DFT results

At the DFT (r2SCAN) level, monoclinic AgCd2WO6 (space group C2/m, no. 12) shows an energy separation to the next valence band of the same spin of 0.68 eV.
At the r²SCAN+U level, tetragonal Na4UMo4O16 (space group I41/a, no. 88) shows an energy separation to the next valence band of the same spin of 0.00 eV and an energy spacing ΔE between the α- and β-spin valence-band tops of 1.92 eV.
According to r²SCAN+U+rVV10, NaMnBr3 (space group R-3) has an energy separation to the next valence band of the same spin of 0.00 eV.
According to DFT (r2SCAN), monoclinic Ag5Zn2F12 (space group C2/m, no. 12) has an energy separation to the next valence band of the same spin of 0.00 eV.
At the DFT (r2SCAN) level, tetragonal LaCuTa2O7Br (space group P4/mmm, no. 123) shows an energy separation to the next valence band of the same spin of 0.88 eV.
At the r²SCAN+U level, monoclinic FeBrO2 (space group P2/c, no. 13) shows an energy separation to the next valence band of the same spin of 0.45 eV.
According to DFT (r2SCAN), tetragonal Tl4PuO5 (space group I4/m, no. 87) has an energy separation to the next valence band of the same spin of 0.34 eV.
According to r²SCAN+U, NiO (space group Fm-3m) has an energy separation to the next valence band of the same spin of 0.00 eV.
At the DFT (r2SCAN) level, triclinic Tl2RuCl2F4 (space group P-1, no. 2) shows an energy separation to the next valence band of the same spin of 0.12 eV.
According to r²SCAN+rVV10, monoclinic Rb3NpCl7 (space group Cm, no. 8) has an energy separation to the next valence band of the same spin of 0.05 eV and an energy spacing ΔE between the α- and β-spin valence-band tops of 0.19 eV.
At the DFT (r2SCAN) level, monoclinic Na2Cd2IrO6 (space group C2/m, no. 12) shows an energy separation to the next valence band of the same spin of 0.14 eV.